Crystal  Symmetry  Functional  Result
ordered GaSb₀.₅P₀.₅  I4̄2d  r2SCAN+SOC  valence-band spin-orbit splitting Δ_SO 0.40 eV; hole-band spin splitting 2 meV; valence-band spin-splitting strength α_v 0.18 eV Å; spin-splitting energy ΔE (CB) 3 meV; conduction band spin splitting parameter α_c 0.37 eV Å
ordered Mg₀.₇₅Zn₀.₂₅O  P4̄3m  r2SCAN+SOC  valence-band spin-orbit splitting Δ_SO 0.001 eV; hole-band spin splitting 0.00 meV; spin-splitting energy ΔE (CB) 0.00 meV
ordered In₀.₅Al₀.₅As  R3m  r2SCAN+SOC  valence-band spin-orbit splitting Δ_SO 0.32 eV; hole-band spin splitting 0.00 meV; spin-splitting energy ΔE (CB) 0.00 meV